Computed values

Within HSE06 + spin-orbit coupling, n-type carriers in H26Mg7Sr6 (space group No. 12) is found to have a S at carrier concentration 1e+18 cm⁻³ and T = 900 K of -665 μV K⁻¹, a S at carrier concentration 1e+19 cm⁻³ and T = 900 K of -466 μV K⁻¹, a S at carrier concentration 1e+20 cm⁻³ and T = 900 K of -268 μV K⁻¹ and a S at carrier concentration 1e+21 cm⁻³ and T = 900 K of -83 μV K⁻¹.
defect chalcopyrite ZnGa2Te4 (space group I-4) was studied in r2SCAN and r2SCAN+rVV10, where its maximum Pockels coefficient r_max equals 5.72 pm/V, its largest product of the cubed refractive index and the Pockels coefficient equals 156 pm/V and its maximum n³r/ε with ε along the applied field equals 13.5 pm/V.
Within r2SCAN+rVV10, Cl6HgRb4 (space group No. 167) is found to have a mean atomic volume of 31 Å^3/atom.
The (311) surface of Sm2SCl4 (space group C2/c) (ending in 2 Cl over SCl, from the bulk band edges) was studied in HSE06 (remark: 4f levels left out), where its conduction band minimum below the vacuum level equals 3.4 eV.
A neutral yttrium antisite on the copper site in Cu4YZn2 (space group No. 139) (28 atoms per supercell) was studied in r2SCAN+rVV10, where its D(E) averaged from about 0.4 eV below to about 0.4 eV above EF equals 0.373 states/eV per atom.
Within r2SCAN+U, CuNaNi3O8 (space group No. 166) is found to have a site magnetic moment (max.) of 1.01 μB, a Js of 0.00 T and an energy change from FM to the most stable non-FM ordering of -33 meV per magnetic atom.
BrFOSn2 (space group No. 67) was studied in r2SCAN, where its electric field gradient Vzz at Sn equals -18.4 ×10²¹ V/m², its EFG asymmetry parameter η at the Sn site equals 0.64, its electric field gradient Vzz at O equals -0.67 ×10²¹ V/m², its EFG asymmetry parameter η at the O site equals 0.82, its O NQCC (absolute value) equals 0.412 MHz and its highest NQR transition frequency for O equals 0.112 MHz.
Within r2SCAN+rVV10, Ba3MnS6Y (space group No. 167) is found to have a S NQCC (absolute value) of 9.49 MHz and a highest NQR transition frequency for S of 4.76 MHz.